[r²SCAN] LaPt4Ga in Cmmm, No. 65: ε′(633 nm) = -4.6, imaginary part of the dielectric function at 633 nm = 21
[r²SCAN] defect chalcopyrite HgAl2Se4: nearest-neighbour bond length d(Al–Se) = 2.40 angstrom, nearest-neighbour bond length d(Hg–Se) = 2.68 angstrom
[HSE06] Zn2BeO3 in Imm2, No. 44, H_i: (+/0) donor level above the valence band = 3.52 eV, (+/0) donor level below the conduction band = 0.06 eV
[r²SCAN] LaCuOSe in P4/nmm, No. 129, neutral V_Cu, Cu-rich conditions: unrelaxed defect formation energy = 0.13 eV
[r²SCAN + spin-orbit coupling] 3R-WSe2: valence-band spin-splitting energy = 0.00 meV, conduction-electron spin splitting = 190 meV
[r²SCAN] BaAl4Sb2O12 in I4/m, No. 87 (remark: without LO-TO splitting): highest optical phonon frequency at Γ = 830 cm⁻¹
[r²SCAN+rVV10] Fm-3m vanadium nitride (100)/R-3m antimony telluride (0001) (remark: this method failed a lab check: work of separation): ideal work of separation (W_sep) = 0.52 J/m²
[r²SCAN] Zr2Ta3Mo in R-3m: free-carrier plasma energy without interband screening = 3.73 eV, lowest of the three principal unscreened plasma energies = 3.61 eV, lowest bulk plasmon energy = 19.07 eV, solar absorptance of an opaque sample = 38 %, visible light transmission (VLT) through a 10 nm film = 14 %, width of the photon-energy range with hyperbolic dispersion = 0.00 eV
[r²SCAN+rVV10] Ba2LaSnSe5 in Cmc21, No. 36 (remark: metallic, and in good metals electrons carry most of the heat): bulk/shear modulus ratio = 1.89, longitudinal acoustic velocity = 3.34 km s⁻¹, shear wave velocity = 1.86 km s⁻¹, Debye sound velocity v_D = 2.07 km s⁻¹, θ_Debye = 196 K, minimum lattice contribution to the thermal conductivity = 0.40 W m-1 K-1
[r²SCAN+rVV10] Rb3PtO2 in Pnnm: magnetic moment per atom = 0.0 Bohr magnetons per atom
[r²SCAN+rVV10 shifted to the HSE06 gap] Cu2InAlTe4 in I-4: calculated onset energy in excess of the band gap E_g = 0.03 eV, optical absorption edge at 10 μm⁻¹ (direct transitions only) = 2.27 eV, linear absorption coefficient (direct transitions, 589 nm) = 5.7 per μm, η_max of an ideal 0.5 μm thick solar cell (direct transitions only) = 29.5 %
[r²SCAN] Ac2HfP2N6 in R-3m, No. 166: energy offset between the first and second valence bands = 0.68 eV
[r²SCAN+U] (VO)2P2O7 in Pbcn, No. 60, T = 600 K: lattice contribution to the thermal conductivity = 3.7 W m-1 K-1, phonon thermal conductivity of the isotopically pure crystal = 3.8 W m-1 K-1, polycrystalline lattice thermal conductivity (100 nm grain size) = 3.0 W m-1 K-1, lattice thermal diffusivity α_L = 1.2 mm²/s, isochoric heat capacity Cv = 3.10 MJ/(m³ K), heat-capacity-weighted anharmonic linewidth-to-frequency ratio in percent = 3.9
[r²SCAN+rVV10] Ba3AlO(110) surface in Pm-3m, No. 221, top layer a half-occupied layer of Ba, then BaAlO: direction-averaged surface stress (tensile positive) = 0.8 N/m
[SevenNet-l3i5 (machine-learned potential)] Co2SiGe2 in P-3m1, No. 164 (remark: without LO-TO splitting): highest optical phonon frequency at Γ = 311 cm⁻¹
[r²SCAN] LiEu3O4 in Pnma: d ln M/d ln V = 0.00, bulk modulus B = 99.3 GPa
[r²SCAN+rVV10] R-3m KPrS2(10-14)/P42/mnm tin dioxide (101): ideal work of separation (W_sep) = 0.953 J/m², shortest nearest-neighbor distance across the interface = 2.40 angstrom, interfacial dipole shift = -1.72 eV
[r²SCAN] CuAu6Ge in I4/mmm, No. 139: average Bader volume of Cu = 11.3 Å^3, average Bader volume of Au = 18.1 Å^3, average Bader volume of Ge = 14.0 Å^3
[r²SCAN] ZnBe4S5 in I-4, No. 82: shear modulus G = 61 GPa, Young's modulus E = 150 GPa
[LDA] Mn3FeAl4 in P4/mmm, -4.5% uniaxial strain along [001]: atomic volume = 12 A^3/atom
[r²SCAN] TiMoN2 in Pmmn, No. 59 (remark: metallic, and in good metals electrons carry most of the heat): electronic part of the thermal conductivity at room temperature derived from the electrical resistivity via the W–F law = 28 W m-1 K-1, bulk/shear modulus ratio = 1.53, longitudinal acoustic velocity = 9.15 km s⁻¹, shear wave velocity = 5.41 km s⁻¹, Debye sound velocity v_D = 5.99 km s⁻¹, θ_Debye = 838 K, minimum lattice contribution to the thermal conductivity = 2.4 W m-1 K-1
[HSE06] orthorhombic BaCu2Se2, Ni_Cu, Wyckoff site 4c, atomic coordinates 0.08, 0.25, 0.46: (0/-) acceptor level above the valence band = 1.62 eV, (0/-) acceptor level below the conduction band = 0.07 eV
[r²SCAN+rVV10] Cs2Hg6S7 in P42nm, No. 102: atomization energy per atom = 2.38 eV per atom
[HSE06 + spin-orbit coupling] InP0.4375As0.5625–indium phosphide heterointerface, pseudomorphic on InP(001): barrier height for electrons going from the first layer to the second layer = 0.260 eV, barrier height for holes going from the first layer to the second layer = 0.357 eV, calculated band gap E_g of the first layer = 0.767 eV, calculated band gap E_g of the second layer = 1.384 eV
[r²SCAN] Sc17Co15 in Fm-3m, No. 225: density ρ = 5.37 g cm⁻³, energy above the convex hull of competing phases = 40 meV/atom, cohesion energy = 4.59 eV per atom, DOS(E_F) = 0.36 per eV per atom
[r²SCAN] Cs9(CN)2I7 in C2/m, No. 12: magnetic moment per atom = 0.0 Bohr magnetons per atom
[r²SCAN] Sc4NbRu5 in P4/mmm: median phonon energy weighted by contribution to the resistivity at 77 K = 17 meV
[r²SCAN+rVV10] Rb3Ce2PaSe6 in C2/m, No. 12: electron occupation of the 5f subshell per protactinium atom = 1.9, Pa 5f-band center vs. E_F (occupied states) = -1.10 eV, electron occupation of the 4p subshell per selenium atom = 4.8, Se 4p-band center vs. E_F (occupied states) = -3.77 eV
[r²SCAN + spin-orbit coupling] ScNbNi2Sn2 in R3m (remark: The undoped crystal's own electrons and holes change the coefficient by 10 μV/K or more up to 10¹⁹ per cm³ at 600 K and up to 10²⁰ at 900 K, and the second set's often at heavier doping and lower temperature too. Those values, of which some even have their sign reversed, hang on the gap, and on giving electrons and holes the same relaxation time. HSE06 gives these bands a gap of 0.60 eV): Seebeck coefficient S (undoped, DOS scattering, 300 K) = -31 uV/K, Seebeck coefficient S (undoped, DOS scattering, 600 K) = -166 uV/K, Seebeck coefficient S (undoped, DOS scattering, 900 K) = -146 uV/K
[PET-OMat-S (machine-learned potential)] Ni5Al3 in Cmmm, -1% biaxial strain in the (100) plane: lowest Γ-point phonon frequency excluding acoustic modes (imaginary reported as negative) = 123.8 cm⁻¹
[rVV10] TiAs2O6Br2 in P-3, No. 147: electron effective mass = 1.01 m_0
[r²SCAN+rVV10] K3SmHo2Te6 in C2/m, No. 12 (remark: 4f levels left out): E_hull = 1 meV/atom, density ρ = 5.39 g cm⁻³, formation energy per atom including spin-orbit coupling = -1.640 eV per atom